Computed values

At the HSE06 + spin-orbit coupling level, conduction electrons in Mo2O7Zn (P21, no. 4) (remark: The electrons are so heavy that they may hop rather than move in bands, which the calculation assumes) shows a Seebeck coefficient at 600 K and a carrier concentration of 1e+18 cm⁻³ of -824 μV K⁻¹, a Seebeck coefficient at 600 K and a carrier concentration of 1e+19 cm⁻³ of -626 μV K⁻¹, a Seebeck coefficient at 600 K and a carrier concentration of 1e+20 cm⁻³ of -428 μV K⁻¹ and a Seebeck coefficient at 600 K and a carrier concentration of 1e+21 cm⁻³ of -233 μV K⁻¹.
At the HSE06 + spin-orbit coupling level, conduction electrons in N3Sc2Y (P-3m1, no. 164) shows a Seebeck coefficient at 600 K and a carrier concentration of 1e+18 cm⁻³ of -540 μV K⁻¹, a Seebeck coefficient at 600 K and a carrier concentration of 1e+19 cm⁻³ of -343 μV K⁻¹, a Seebeck coefficient at 600 K and a carrier concentration of 1e+20 cm⁻³ of -160 μV K⁻¹ and a Seebeck coefficient at 600 K and a carrier concentration of 1e+21 cm⁻³ of -46 μV K⁻¹.
At the HSE06 + spin-orbit coupling level, valence-band holes in rutile F2Zn shows a Seebeck coefficient at 600 K and a carrier concentration of 1e+18 cm⁻³ of 884 μV K⁻¹, a Seebeck coefficient at 600 K and a carrier concentration of 1e+19 cm⁻³ of 686 μV K⁻¹, a Seebeck coefficient at 600 K and a carrier concentration of 1e+20 cm⁻³ of 487 μV K⁻¹ and a Seebeck coefficient at 600 K and a carrier concentration of 1e+21 cm⁻³ of 289 μV K⁻¹.
At the HSE06 + spin-orbit coupling level, holes in OsTe2 (Pnnm) shows a Seebeck coefficient at 600 K and a carrier concentration of 1e+18 cm⁻³ of 562 μV K⁻¹, a Seebeck coefficient at 600 K and a carrier concentration of 1e+19 cm⁻³ of 366 μV K⁻¹, a Seebeck coefficient at 600 K and a carrier concentration of 1e+20 cm⁻³ of 192 μV K⁻¹ and a Seebeck coefficient at 600 K and a carrier concentration of 1e+21 cm⁻³ of 100 μV K⁻¹.
At the r2SCAN + spin-orbit coupling level, valence-band holes in AsCdNa (Pnma, no. 62) (remark: The undoped crystal's own electrons and holes change the coefficient by 10 μV/K or more up to 10¹⁹ per cm³ at 300 K, up to 10¹⁹ at 600 K and up to 10²⁰ at 900 K, and the second set's often at heavier doping and lower temperature too. Those values, of which some even have their sign reversed, hang on the gap, and on giving electrons and holes the same relaxation time. r2SCAN can close a real gap. HSE06 gives these bands a gap of 0.14 eV) shows a Seebeck coefficient at 600 K and a carrier concentration of 1e+19 cm⁻³ of 91 μV K⁻¹, a Seebeck coefficient at 600 K and a carrier concentration of 1e+20 cm⁻³ of 205 μV K⁻¹ and a Seebeck coefficient at 600 K and a carrier concentration of 1e+21 cm⁻³ of 83 μV K⁻¹.
At the r2SCAN + spin-orbit coupling level, valence-band holes in P2S6SbTl (P21, no. 4) shows a Seebeck coefficient at 600 K and a carrier concentration of 1e+18 cm⁻³ of 725 μV K⁻¹, a Seebeck coefficient at 600 K and a carrier concentration of 1e+19 cm⁻³ of 526 μV K⁻¹, a Seebeck coefficient at 600 K and a carrier concentration of 1e+20 cm⁻³ of 328 μV K⁻¹ and a Seebeck coefficient at 600 K and a carrier concentration of 1e+21 cm⁻³ of 130 μV K⁻¹.
At the HSE06 + spin-orbit coupling level, conduction electrons in perovskite H3MgNa shows a Seebeck coefficient at 600 K and a carrier concentration of 1e+18 cm⁻³ of -541 μV K⁻¹, a Seebeck coefficient at 600 K and a carrier concentration of 1e+19 cm⁻³ of -348 μV K⁻¹, a Seebeck coefficient at 600 K and a carrier concentration of 1e+20 cm⁻³ of -185 μV K⁻¹ and a Seebeck coefficient at 600 K and a carrier concentration of 1e+21 cm⁻³ of -107 μV K⁻¹.
According to r2SCAN + spin-orbit coupling, conduction electrons in ordered MgSe0.5S0.5 (I-42d, no. 122) has a Seebeck coefficient at 600 K and a carrier concentration of 1e+18 cm⁻³ of -406 μV K⁻¹, a Seebeck coefficient at 600 K and a carrier concentration of 1e+19 cm⁻³ of -216 μV K⁻¹ and a Seebeck coefficient at 600 K and a carrier concentration of 1e+20 cm⁻³ of -92 μV K⁻¹.
At the r2SCAN + spin-orbit coupling level, holes in YbMg2Sb2 (P-3m1) (remark: The undoped crystal's own electrons and holes change the coefficient by 10 μV/K or more up to 10²¹ per cm³ at 300 K, up to 10²¹ at 600 K and up to 10²¹ at 900 K, and the second set's often at heavier doping and lower temperature too. Those values, of which some even have their sign reversed, hang on the overlap, and on giving electrons and holes the same relaxation time. r2SCAN can close a real gap. HSE06 gives these bands a gap of 0.65 eV; The holes are so heavy that they may hop rather than move in bands, which the calculation assumes) shows a Seebeck coefficient at 600 K and a carrier concentration of 1e+18 cm⁻³ of -76 μV K⁻¹, a Seebeck coefficient at 600 K and a carrier concentration of 1e+19 cm⁻³ of -76 μV K⁻¹, a Seebeck coefficient at 600 K and a carrier concentration of 1e+20 cm⁻³ of -78 μV K⁻¹ and a Seebeck coefficient at 600 K and a carrier concentration of 1e+21 cm⁻³ of -88 μV K⁻¹.
At the r2SCAN + spin-orbit coupling level, conduction electrons in C6H2KN3O7 (P21/m, no. 11) (remark: The electrons are so heavy that they may hop rather than move in bands, which the calculation assumes) shows a Seebeck coefficient at 600 K and a carrier concentration of 1e+18 cm⁻³ of -788 μV K⁻¹, a Seebeck coefficient at 600 K and a carrier concentration of 1e+19 cm⁻³ of -590 μV K⁻¹, a Seebeck coefficient at 600 K and a carrier concentration of 1e+20 cm⁻³ of -391 μV K⁻¹ and a Seebeck coefficient at 600 K and a carrier concentration of 1e+21 cm⁻³ of -190 μV K⁻¹.
According to r2SCAN + spin-orbit coupling, holes in CaZrGeO5 (P-1) has a Seebeck coefficient at 600 K and a carrier concentration of 1e+18 cm⁻³ of 791 μV K⁻¹, a Seebeck coefficient at 600 K and a carrier concentration of 1e+19 cm⁻³ of 593 μV K⁻¹, a Seebeck coefficient at 600 K and a carrier concentration of 1e+20 cm⁻³ of 394 μV K⁻¹ and a Seebeck coefficient at 600 K and a carrier concentration of 1e+21 cm⁻³ of 195 μV K⁻¹.
At the r2SCAN + spin-orbit coupling level, valence-band holes in ordered Hf0.5Zr0.5O2 (P-4m2, no. 115) shows a Seebeck coefficient at 600 K and a carrier concentration of 1e+18 cm⁻³ of 867 μV K⁻¹, a Seebeck coefficient at 600 K and a carrier concentration of 1e+19 cm⁻³ of 668 μV K⁻¹, a Seebeck coefficient at 600 K and a carrier concentration of 1e+20 cm⁻³ of 470 μV K⁻¹ and a Seebeck coefficient at 600 K and a carrier concentration of 1e+21 cm⁻³ of 275 μV K⁻¹.
At the HSE06 + spin-orbit coupling level, electrons in Cu2WSe4 (P-42m) shows a Seebeck coefficient at 600 K and a carrier concentration of 1e+18 cm⁻³ of -644 μV K⁻¹, a Seebeck coefficient at 600 K and a carrier concentration of 1e+19 cm⁻³ of -446 μV K⁻¹, a Seebeck coefficient at 600 K and a carrier concentration of 1e+20 cm⁻³ of -252 μV K⁻¹ and a Seebeck coefficient at 600 K and a carrier concentration of 1e+21 cm⁻³ of -88 μV K⁻¹.
At the HSE06 + spin-orbit coupling level, holes in K2HgO2 (I4/mmm) shows a Seebeck coefficient at 600 K and a carrier concentration of 1e+18 cm⁻³ of 788 μV K⁻¹, a Seebeck coefficient at 600 K and a carrier concentration of 1e+19 cm⁻³ of 590 μV K⁻¹, a Seebeck coefficient at 600 K and a carrier concentration of 1e+20 cm⁻³ of 393 μV K⁻¹ and a Seebeck coefficient at 600 K and a carrier concentration of 1e+21 cm⁻³ of 206 μV K⁻¹.
At the HSE06 + spin-orbit coupling level, conduction electrons in As4Ga4SZn (R3m, no. 160) shows a Seebeck coefficient at 600 K and a carrier concentration of 1e+18 cm⁻³ of -294 μV K⁻¹, a Seebeck coefficient at 600 K and a carrier concentration of 1e+19 cm⁻³ of -148 μV K⁻¹ and a Seebeck coefficient at 600 K and a carrier concentration of 1e+20 cm⁻³ of -109 μV K⁻¹.
According to HSE06 + spin-orbit coupling, valence-band holes in Ba2S3Zn (Pnma, no. 62) has a Seebeck coefficient at 600 K and a carrier concentration of 1e+18 cm⁻³ of 644 μV K⁻¹, a Seebeck coefficient at 600 K and a carrier concentration of 1e+19 cm⁻³ of 446 μV K⁻¹, a Seebeck coefficient at 600 K and a carrier concentration of 1e+20 cm⁻³ of 255 μV K⁻¹ and a Seebeck coefficient at 600 K and a carrier concentration of 1e+21 cm⁻³ of 91 μV K⁻¹.
At the r2SCAN + spin-orbit coupling level, electrons in V2Te2O9 (Fdd2) (remark: The electrons are so heavy that they may hop rather than move in bands, which the calculation assumes) shows a Seebeck coefficient at 600 K and a carrier concentration of 1e+18 cm⁻³ of -784 μV K⁻¹, a Seebeck coefficient at 600 K and a carrier concentration of 1e+19 cm⁻³ of -585 μV K⁻¹, a Seebeck coefficient at 600 K and a carrier concentration of 1e+20 cm⁻³ of -387 μV K⁻¹ and a Seebeck coefficient at 600 K and a carrier concentration of 1e+21 cm⁻³ of -188 μV K⁻¹.
At the HSE06 + spin-orbit coupling level, electrons in 2-MnP4 (P-1) shows a Seebeck coefficient at 600 K and a carrier concentration of 1e+18 cm⁻³ of -637 μV K⁻¹, a Seebeck coefficient at 600 K and a carrier concentration of 1e+19 cm⁻³ of -440 μV K⁻¹, a Seebeck coefficient at 600 K and a carrier concentration of 1e+20 cm⁻³ of -259 μV K⁻¹ and a Seebeck coefficient at 600 K and a carrier concentration of 1e+21 cm⁻³ of -141 μV K⁻¹.
At the r2SCAN + spin-orbit coupling level, conduction electrons in NaRbS (P4/nmm, no. 129) shows a Seebeck coefficient at 600 K and a carrier concentration of 1e+18 cm⁻³ of -432 μV K⁻¹, a Seebeck coefficient at 600 K and a carrier concentration of 1e+19 cm⁻³ of -239 μV K⁻¹ and a Seebeck coefficient at 600 K and a carrier concentration of 1e+20 cm⁻³ of -85 μV K⁻¹.
According to r2SCAN + spin-orbit coupling, valence-band holes in K3O7ScSi2 (P63/mmc, no. 194) has a Seebeck coefficient at 600 K and a carrier concentration of 1e+18 cm⁻³ of 698 μV K⁻¹, a Seebeck coefficient at 600 K and a carrier concentration of 1e+19 cm⁻³ of 500 μV K⁻¹, a Seebeck coefficient at 600 K and a carrier concentration of 1e+20 cm⁻³ of 303 μV K⁻¹ and a Seebeck coefficient at 600 K and a carrier concentration of 1e+21 cm⁻³ of 130 μV K⁻¹.
At the HSE06 + spin-orbit coupling level, conduction electrons in AlAsS3 (C2/m, no. 12) shows a Seebeck coefficient at 600 K and a carrier concentration of 1e+18 cm⁻³ of -633 μV K⁻¹, a Seebeck coefficient at 600 K and a carrier concentration of 1e+19 cm⁻³ of -435 μV K⁻¹, a Seebeck coefficient at 600 K and a carrier concentration of 1e+20 cm⁻³ of -240 μV K⁻¹ and a Seebeck coefficient at 600 K and a carrier concentration of 1e+21 cm⁻³ of -73 μV K⁻¹.
According to r2SCAN + spin-orbit coupling, valence-band holes in Ca2O5W (P21/c, no. 14) (remark: The holes are so heavy that they may hop rather than move in bands, which the calculation assumes) has a Seebeck coefficient at 600 K and a carrier concentration of 1e+18 cm⁻³ of 798 μV K⁻¹, a Seebeck coefficient at 600 K and a carrier concentration of 1e+19 cm⁻³ of 599 μV K⁻¹, a Seebeck coefficient at 600 K and a carrier concentration of 1e+20 cm⁻³ of 401 μV K⁻¹ and a Seebeck coefficient at 600 K and a carrier concentration of 1e+21 cm⁻³ of 207 μV K⁻¹.
At the HSE06 + spin-orbit coupling level, valence-band holes in delafossite CuN2Nb shows a Seebeck coefficient at 600 K and a carrier concentration of 1e+18 cm⁻³ of 509 μV K⁻¹, a Seebeck coefficient at 600 K and a carrier concentration of 1e+19 cm⁻³ of 320 μV K⁻¹, a Seebeck coefficient at 600 K and a carrier concentration of 1e+20 cm⁻³ of 186 μV K⁻¹ and a Seebeck coefficient at 600 K and a carrier concentration of 1e+21 cm⁻³ of 142 μV K⁻¹.
According to r2SCAN + spin-orbit coupling, valence-band holes in B3H12Li2Rb (P6222, no. 180) has a Seebeck coefficient at 600 K and a carrier concentration of 1e+18 cm⁻³ of 706 μV K⁻¹, a Seebeck coefficient at 600 K and a carrier concentration of 1e+19 cm⁻³ of 508 μV K⁻¹, a Seebeck coefficient at 600 K and a carrier concentration of 1e+20 cm⁻³ of 313 μV K⁻¹ and a Seebeck coefficient at 600 K and a carrier concentration of 1e+21 cm⁻³ of 150 μV K⁻¹.
According to DFT-HSE06, holes in Cs2NaHoCl6 (Fm-3m) has a Seebeck coefficient at 600 K and a carrier concentration of 1e+18 cm⁻³ of 801 μV K⁻¹, a Seebeck coefficient at 600 K and a carrier concentration of 1e+19 cm⁻³ of 603 μV K⁻¹, a Seebeck coefficient at 600 K and a carrier concentration of 1e+20 cm⁻³ of 404 μV K⁻¹ and a Seebeck coefficient at 600 K and a carrier concentration of 1e+21 cm⁻³ of 206 μV K⁻¹.
At the r2SCAN + spin-orbit coupling level, electrons in CuPtGaO4 (Imma) (remark: The undoped crystal's own electrons and holes change the coefficient by 10 μV/K or more up to 10¹⁹ per cm³ at 600 K and up to 10²⁰ at 900 K, and the second set's often at heavier doping and lower temperature too. Those values hang on the gap, and on giving electrons and holes the same relaxation time. r2SCAN usually makes a gap too narrow. HSE06 gives these bands a gap of 1.43 eV) shows a Seebeck coefficient at 600 K and a carrier concentration of 1e+18 cm⁻³ of -393 μV K⁻¹, a Seebeck coefficient at 600 K and a carrier concentration of 1e+19 cm⁻³ of -361 μV K⁻¹, a Seebeck coefficient at 600 K and a carrier concentration of 1e+20 cm⁻³ of -204 μV K⁻¹ and a Seebeck coefficient at 600 K and a carrier concentration of 1e+21 cm⁻³ of -118 μV K⁻¹.
At the HSE06 + spin-orbit coupling level, valence-band holes in rock-salt CsF (Fm-3m, no. 225) shows a Seebeck coefficient at 600 K and a carrier concentration of 1e+18 cm⁻³ of 838 μV K⁻¹, a Seebeck coefficient at 600 K and a carrier concentration of 1e+19 cm⁻³ of 640 μV K⁻¹, a Seebeck coefficient at 600 K and a carrier concentration of 1e+20 cm⁻³ of 442 μV K⁻¹ and a Seebeck coefficient at 600 K and a carrier concentration of 1e+21 cm⁻³ of 249 μV K⁻¹.
According to r2SCAN + spin-orbit coupling, valence-band holes in SeSiTh (I4/mmm, no. 139) (remark: The undoped crystal's own electrons and holes change the coefficient by 10 μV/K or more up to 10²⁰ per cm³ at 300 K, up to 10²¹ at 600 K and up to 10²¹ at 900 K, and the second set's often at heavier doping and lower temperature too. Those values hang on the overlap, and on giving electrons and holes the same relaxation time. r2SCAN can close a real gap. HSE06 gives these bands no gap) has a Seebeck coefficient at 600 K and a carrier concentration of 1e+20 cm⁻³ of 38 μV K⁻¹ and a Seebeck coefficient at 600 K and a carrier concentration of 1e+21 cm⁻³ of 45 μV K⁻¹.
At the HSE06 + spin-orbit coupling level, valence-band holes in weberite-type La3O7Ta shows a Seebeck coefficient at 600 K and a carrier concentration of 1e+18 cm⁻³ of 715 μV K⁻¹, a Seebeck coefficient at 600 K and a carrier concentration of 1e+19 cm⁻³ of 516 μV K⁻¹, a Seebeck coefficient at 600 K and a carrier concentration of 1e+20 cm⁻³ of 319 μV K⁻¹ and a Seebeck coefficient at 600 K and a carrier concentration of 1e+21 cm⁻³ of 132 μV K⁻¹.
At the HSE06 + spin-orbit coupling level, valence-band holes in S4TaTl3 (I-43m, no. 217) shows a Seebeck coefficient at 600 K and a carrier concentration of 1e+18 cm⁻³ of 757 μV K⁻¹, a Seebeck coefficient at 600 K and a carrier concentration of 1e+19 cm⁻³ of 558 μV K⁻¹, a Seebeck coefficient at 600 K and a carrier concentration of 1e+20 cm⁻³ of 361 μV K⁻¹ and a Seebeck coefficient at 600 K and a carrier concentration of 1e+21 cm⁻³ of 169 μV K⁻¹.
At the r2SCAN + spin-orbit coupling level, electrons in KBaPO4 (Pnma) shows a Seebeck coefficient at 600 K and a carrier concentration of 1e+18 cm⁻³ of -492 μV K⁻¹, a Seebeck coefficient at 600 K and a carrier concentration of 1e+19 cm⁻³ of -297 μV K⁻¹ and a Seebeck coefficient at 600 K and a carrier concentration of 1e+20 cm⁻³ of -123 μV K⁻¹.
At the r2SCAN + spin-orbit coupling level, conduction electrons in F5InSr (C2/c, no. 15) shows a Seebeck coefficient at 600 K and a carrier concentration of 1e+18 cm⁻³ of -524 μV K⁻¹, a Seebeck coefficient at 600 K and a carrier concentration of 1e+19 cm⁻³ of -328 μV K⁻¹ and a Seebeck coefficient at 600 K and a carrier concentration of 1e+20 cm⁻³ of -147 μV K⁻¹.